compound; space group; case; theory; result
Ca2NiRh; R3m, no. 160; -; r²SCAN+rVV10; "wavelength of the dip in reflectivity 670 nm; reflectance at the dip 42 %"
Mn3Fe; P4/mmm, no. 123; (2 1 2) facet; DFT-r2SCAN; surface energy per unit area 2.08 J/m²